Computed values

According to r²SCAN+U, Ra2VSi2O7Br (P4bm, #100) has a net moment of 0.00 μB/formula unit.

According to r²SCAN, Mn2Fe2Rh5Hg3 (I-4m2, #119) (remark: the magnetic order is undecided) has a total magnetic moment of 0.00 μB per formula unit.

According to r²SCAN+rVV10, uzonite (tetraarsenic pentasulfide) has a net moment of 0.00 μB/formula unit.

At the r²SCAN level, Sr4Ga(CN2)N3 (P21/c, #14) shows a net moment of 0.00 μB/formula unit.

At the r²SCAN level, IrAl5 (I4/mcm, #140) shows a magnetic moment of 0.00 μB/formula unit.

At the r²SCAN+rVV10 level, Sr2SnF6 (P4/nmm, #129) shows a magnetic moment per formula unit of 0.00 μB.

At the r²SCAN+rVV10 level, LaLuGe (P4/nmm, #129) (remark: the magnetic order is undecided) shows a magnetic moment of 1.51 μB/formula unit.

According to revPBE, MnCoAlIn (Imma, #74) (remark: another spin order may be lower) has a magnetic moment of 2.55 μB/formula unit.

At the r²SCAN level, TiPd3Pt4 (I4/mmm) shows a total moment μ_tot of 0.00 μB per formula unit.

According to r²SCAN, niobium monoselenide (NbSe) (P-43m, #215) has a total spin moment of 0.00 μB per formula unit.

According to r²SCAN, TiV14Cr (Cmmm, #65) has a net magnetic moment of 2.41 μB/formula unit.

According to r²SCAN, Ti3Mn2Pt (P4/mmm, #123) has a magnetic moment of 0.00 μB/formula unit.

According to r²SCAN, LiFeN (Pmma, #51) has a net magnetic moment of 0.00 μB/formula unit.

According to r²SCAN+rVV10, potassium tribromide (KBr3) (I4/mcm, #140) has a total moment μ_tot of 0.00 μB per formula unit.

According to r²SCAN, WCo2B4 (Immm, #71) has a net moment of 0.00 μB/formula unit.

At the r²SCAN level, Cd2O(O2) (R-3m, #166) shows a total spin moment of 0.00 μB/formula unit.

According to rev-vdW-DF2, CaPb2Br6 (P312, #149) has a magnetic moment of 0.00 μB per formula unit.

According to r²SCAN+rVV10, NbVS3 (P-3c1, #165) has a total spin moment per formula unit of 0.33 μB.

At the r²SCAN level, PrPd2Si2 (I4/mmm) (remark: 4f moments left out) shows a magnetic moment per formula unit of 0.00 μB.

According to HSE06+D3, bismuth selenide (Bi2Se3) (Pnma, #62) has a magnetic moment of 0.00 μB per formula unit.

At the r²SCAN level, Na5CN2 (R-3m, #166) shows a total magnetic moment of 0.00 μB/formula unit.

At the HSE level, Gd3ZrO5N (Cmc21) (remark: the magnetic order is undecided) shows a total moment μ_tot of 0.00 μB per formula unit.

At the r²SCAN+U+rVV10 level, Rb3KVCl6 (R-3c) shows a net moment of 0.00 μB/formula unit.

According to GGA-PBE, NaAlPCl7 (R3) has a total magnetic moment of 0.00 μB per formula unit.